YbGa2H2 (P-3m1) by r2SCAN -> CIELAB lightness 72, CIE 1976 a* coordinate -1, colour coordinate b* -1, colour coordinate C* (CIELAB) 1
cubic ZnS, Ag–vacancy complex (Ag_Zn–V_S) by HSE06 -> binding energy of the complex (EF at the VBM, energy cost of separating the pair) 0.68 eV, binding energy of the complex (EF at midgap, energy cost of separating the pair) 1.45 eV, binding energy of the complex (EF at the CBM, energy cost of separating the pair) 0.94 eV, binding energy of the complex (neutral defects, energy cost of separating the pair) 1.86 eV
Te7O6F30 (P-1, no. 2) by r2SCAN+rVV10 -> Te 5s orbital occupancy per atom 0.7, centroid of the occupied Te 5s PDOS (E_VBM = 0) -9.47 eV, Te 5p orbital occupancy per atom 1.1, centroid of the occupied Te 5p PDOS (E_VBM = 0) -5.31 eV, O 2p orbital occupancy per atom 5.0, centroid of the occupied O 2p PDOS (E_VBM = 0) -1.95 eV
IrBiCa2O8 (Cmmm, no. 65) by HSE06+SOC (remark: The electrons are so heavy that they may hop rather than move in bands, which the calculation assumes) -> undoped electrical conductivity over relaxation time along the a axis at 600 K 0.00012 ×10¹⁸ per Ω m s, undoped electrical conductivity over relaxation time along the a axis at 900 K 0.010 ×10¹⁸ per Ω m s, σbb/τ at zero doping and T = 600 K 3e-05 ×10¹⁸ per Ω m s, σbb/τ at zero doping and T = 900 K 0.0020 ×10¹⁸ per Ω m s, undoped electrical conductivity over relaxation time along the c axis at 600 K 0.00016 ×10¹⁸ per Ω m s, undoped electrical conductivity over relaxation time along the c axis at 900 K 0.014 ×10¹⁸ per Ω m s
Sr2NbO4 (I4/mmm) by PBEsol+DMFT at 600 K -> magnetic-ion contribution to the states at the poorer edge of the DMFT gap (0 if there is no gap or a wide band sets it) 0.00 %
YSiF7 (P2_1, no. 4), T/K = 300 by r2SCAN -> frequency below which phonons contribute 50% of κL 75 cm⁻¹, frequency below which phonons contribute 90% of κL 235 cm⁻¹
Al2Pt7Ca3 (R-3m, no. 166) by r2SCAN -> reflection dip wavelength λ_dip 690 nm, reflectance at the dip minimum 58 %
RhNb14Ta (Cmmm, no. 65) by r2SCAN -> free-carrier plasma frequency 5.82 eV, square root of the mean-square Fermi velocity 4.44 ×10⁵ m/s, ρ0 × λ 7.02 ×10⁻¹⁶ Ω m², min. plasma freq. 4.98 eV, maximum Drude plasma frequency 6.84 eV, figure of merit ρλ along the optimal transport axis 5.10 ×10⁻¹⁶ Ω m²
AuCl5 (Cmcm, no. 63) by r2SCAN+rVV10 shifted to the HSE06 gap -> calculated absorption onset relative to the band gap 0.49 eV, lowest photon energy with direct absorption coefficient α_dir ≥ 10 μm⁻¹ 3.08 eV, direct absorption coefficient at 589 nm 0.58 per μm, ideal solar conversion efficiency of a 0.5 micron thick PV cell without phonon-assisted absorption 15.6 %
MnH2C6O4S (C2/c, no. 15) by r2SCAN+rVV10 shifted to the HSE06 gap -> long-wavelength refractive index 1.81, clamped-ion dielectric permittivity ε(∞) 3.29, refractive index at a wavelength of 589 nm 1.86, birefringence Δn at long wavelengths 0.393, Δn(589 nm) 0.443, reciprocal dispersive power 22
Ga3IrLa2 (Fmmm, no. 69) by r2SCAN -> imaginary dielectric function ε2 (interband only) at 3 eV 11, imaginary dielectric function ε2 (interband only) at 5 eV 8.4
AlIr2NiZr3Mg2 (Amm2, no. 38) by r2SCAN -> size of the Ni NMR quadrupolar coupling CQ 8.23 MHz, max. NQR freq. (Ni) 4.43 MHz, principal EFG component Vzz at the Al site -0.48 ×10²¹ V/m², size of the Al NMR quadrupolar coupling CQ 1.71 MHz, max. NQR freq. (Al) 0.509 MHz